* Sc4AuCSb (space group Cmcm): DFT-r2SCAN CIELAB lightness L* 72, redness (a*) -4, b* 1, CIELAB chroma C* 4
* C23H28NO3P (space group P1): r2SCAN+rVV10 mean Bader charge on phosphorus atoms 3.78 e, mean Bader charge on oxygen atoms -1.42 e, mean Bader charge on nitrogen atoms -1.66 e